With r2SCAN, we obtain for Ag2 Sc3 Y1 (space group Pmc2₁) a cell volume of 277.8 Å³ and a number of formula units Z of 2.

Calculations on Sc1 Sn1 Ti1 (space group I4/mmm) with r2SCAN yield a cell volume of 261.5 Å³ and a number of formula units Z of 4.

Calculations on Ag2 Au1 Sn1 (space group Cmcm) with PBEsol yield a cell volume of 300.5 Å³ and a number of atoms in the cell of 16.

Calculations on C2 La2 Te1 (space group P2₁/c) with r2SCAN+rVV10 yield a cell volume (10 atoms) of 239.5 Å³.

With r2SCAN, we obtain for In1 Mg1 N3 Zr1 (space group P2/c) a cell volume (72 atoms) of 851.8 Å³.

With MACE-MPA-0 (machine-learned potential), we obtain for As1 Ga3 P2 (space group C2/m) a cell volume (Z = 4) of 520.2 Å³ and a volume per atom of 21.67 Å³.

Calculations on TiWGe2Si2 (space group C2) with MACE-MPA-0 (machine-learned potential) yield a cell volume of 175.1 Å³ and a number of formula units Z of 2.

Calculations on Al1 Cl6 Cr1 (space group R3) with r2SCAN+U+rVV10 yield a cell volume (hexagonal axes, 24 atoms) of 531.1 Å³.

Calculations on Ge4 Zr3 (space group Cmcm) with PBEsol yield a cell volume of 511.6 Å³, a number of atoms in the cell of 28 and a volume per atom of 18.27 Å³.

Calculations on selenospinel CuRh₂Se₄ with PBEsol yield a cell volume of 1070 Å³ and a number of atoms in the cell of 56.

Calculations on SrGa2P2 (space group P63/mmc) with r2SCAN+rVV10 yield a cell volume (Z = 2) of 221.3 Å³.

With r2SCAN, we obtain for Sb4 Sr5 V1 (space group R3) a cell volume (hexagonal axes, 180 atoms) of 6028 Å³.